DFT results

At the DFT (r2SCAN) level, trigonal CsRbTcF6 (No. 163) shows an energy above hull (E_hull) of 53 meV atom⁻¹, a cohesive energy of 4.27 eV atom⁻¹ and a calculated density of 3.60 g/cm3.
At the DFT (r2SCAN) level, tetragonal CaSnF4 (No. 123) shows an energy above hull (E_hull) of 88 meV atom⁻¹, a cohesive energy of 4.72 eV atom⁻¹, a calculated density of 4.36 g/cm3 and a DFT+SOC formation energy of -3.236 eV atom⁻¹.